- BiSiSe3 (space group R-3), vacant selenium site, in the growth that favours it most: r2SCAN+rVV10 with HSE06 band edges (remark: further charges may be stable) E_form at the VBM (q = +2) 1.46 eV, E_form at the VBM (q = +1) 1.53 eV, E_form at the VBM (q = 0) 1.62 eV, E_form at the VBM (q = -2) 3.12 eV, E_form at the VBM (q = -3) 4.73 eV, E_form at the VBM (q = -4) 6.21 eV
- Ru2Ge3 (space group Pbcn), Ru vacancy, site 4c at 0 0.04 0.25, in the growth that favours it most: r2SCAN with HSE06 band edges E_form at the VBM (q = -2) 2.50 eV
- SnHf3Sr4O12 (space group P-1), vacant hafnium site, site 1b at 0 0 0.5, in the growth that favours it most: r2SCAN with HSE06 band edges E_form at the VBM (q = 0) 6.88 eV, E_form at the VBM (q = -3) 11.91 eV, E_form at the VBM (q = -4) 13.86 eV
- ZnMg2Se2S (space group Cmc2_1), magnesium-on-zinc antisite, in the growth that favours it most: r2SCAN with HSE06 band edges E_form at the VBM (q = +1) -0.18 eV, E_form at the VBM (q = 0) -0.10 eV
- chalcopyrite AgGaSe2 (space group I-42d), Se vacancy, in the growth that favours it most: r2SCAN+rVV10 with HSE06 band edges E_form at the VBM (q = +2) 1.23 eV, E_form at the VBM (q = 0) 1.77 eV, E_form at the VBM (q = -1) 2.85 eV, E_form at the VBM (q = -2) 4.31 eV
- Ga4CdAs4S (space group R3m), vacant arsenic site, site 3a at 0 0 0.05, in the growth that favours it most: r2SCAN with HSE06 band edges (remark: further charges may be stable) E_form at the VBM (q = +3) 1.50 eV, E_form at the VBM (q = +2) 1.82 eV, E_form at the VBM (q = +1) 1.58 eV, E_form at the VBM (q = 0) 2.30 eV, E_form at the VBM (q = -1) 3.06 eV, E_form at the VBM (q = -2) 4.46 eV
- Sr3GeO5 (space group P4/ncc), vacant oxygen site, site 4c at 0.25 0.25 0.21, in the growth that favours it most: r2SCAN with HSE06 band edges (remark: further charges may be stable) E_form at the VBM (q = +2) -4.28 eV, E_form at the VBM (q = +1) -1.37 eV, E_form at the VBM (q = 0) 2.72 eV
- rubidium hexachloroplatinate (Rb2PtCl6) (space group Fm-3m), chlorine-site oxygen, in the growth that favours it most: r2SCAN+rVV10 with HSE06 band edges E_form at the VBM (q = 0) 1.65 eV, E_form at the VBM (q = -1) 4.72 eV
- ordered Cd0.75Zn0.25Se (space group P-43m), selenium-on-cadmium antisite, in the growth that favours it most: r2SCAN+rVV10 with HSE06 band edges (remark: further charges may be stable) E_form at the VBM (q = +2) 0.84 eV, E_form at the VBM (q = +1) 0.99 eV, E_form at the VBM (q = 0) 1.50 eV, E_form at the VBM (q = -1) 3.14 eV, E_form at the VBM (q = -2) 4.61 eV
- SnLa2S5 (space group Pbam), vacant tin site, in the growth that favours it most: r2SCAN with HSE06 band edges E_form at the VBM (q = 0) 2.00 eV, E_form at the VBM (q = -1) 3.13 eV, E_form at the VBM (q = -2) 3.62 eV
- MgCdTe2 (space group P-4m2), Cd on Te's site, in the growth that favours it most: r2SCAN+rVV10 with HSE06 band edges (remark: further charges may be stable) E_form at the VBM (q = +2) 0.23 eV, E_form at the VBM (q = +1) 1.47 eV, E_form at the VBM (q = 0) 2.61 eV, E_form at the VBM (q = -1) 4.93 eV, E_form at the VBM (q = -2) 7.33 eV, E_form at the VBM (q = -3) 10.57 eV
- rock-salt barium selenide (space group Fm-3m), selenium-site nitrogen, in the growth that favours it most: r2SCAN+rVV10 with HSE06 band edges E_form at the VBM (q = +2) 0.51 eV, E_form at the VBM (q = 0) 1.81 eV, E_form at the VBM (q = -1) 3.55 eV
- Ga2TeS2 (space group Cc), vacant tellurium site, in the growth that favours it most: r2SCAN+rVV10 with HSE06 band edges (remark: further charges may be stable) E_form at the VBM (q = -4) 11.13 eV
- MgAg2GeS4 (space group I-4), magnesium-site nickel, in the growth that favours it most: r2SCAN with HSE06 band edges (remark: further charges may be stable) E_form at the VBM (q = +2) 0.12 eV, E_form at the VBM (q = +1) -0.36 eV, E_form at the VBM (q = 0) 0.18 eV, E_form at the VBM (q = -1) 2.08 eV, E_form at the VBM (q = -2) 4.91 eV
- Sc2TeSe2 (space group Immm), selenium-on-tellurium antisite, in the growth that favours it most: r2SCAN+rVV10 with HSE06 band edges E_form at the VBM (q = 0) 0.17 eV
- InAlN2 (space group Pmc21), Pr on In's site, in equilibrium with the phases into which the crystal would decompose: r2SCAN with HSE06 band edges E_form at the VBM (q = +1) 1.00 eV, E_form at the VBM (q = 0) 1.16 eV